[DFT (r2SCAN)] tetragonal germanium dioxide: magnetic moment = 0.00 μB per formula unit
[PBEsol+SOC] Fr2MoOCl5 (I4mm) (remark: other calculations of this phase find no net moment): magnetic moment per formula unit = 1.00 μB
[r2SCAN+rVV10] rhombohedral samarium oxychloride (R-3m, #166) (remark: 4f moments left out): total magnetic moment = 0.00 μB per formula unit
[r2SCAN+rVV10] monoclinic As2GeO7 (P2_1/c, #14): total magnetic moment per formula unit = 0.00 μB
[DFT (r2SCAN)] SrMnV2O8 (P21/m) (remark: another spin order may be lower): total spin moment = 3.0 μB/formula unit
[DFT (r2SCAN)] tetragonal B4Cr4Ga (P-4m2, #115): total spin moment per formula unit = 0.00 μB
[PBE+U] monoclinic lithium hexafluorovanadate(III) (P2_1/c, #14) (remark: another spin order may be lower): magnetic moment = 2.0 μB per formula unit
[DFT (r2SCAN)] tetragonal Co4FeMn3 (P4/mmm, #123): magnetic moment = 17.1 μB/formula unit
[DFT-PBEsol] tetragonal Ge2LaMn2 (I4/mmm, #139) (remark: other calculations of this phase find no net moment): magnetic moment = 4.04 μB per formula unit
[r2SCAN+U] monoclinic AuFeO6Sr2 (C2/m, #12): magnetic moment per formula unit = 0.00 μB
[r2SCAN+U] orthorhombic copper niobate (I222, #23): net moment per formula unit = 0.00 μB
[r2SCAN+rVV10] rhombohedral Ca3H4(CN2) (R-3m, #166): magnetic moment per formula unit = 0.00 μB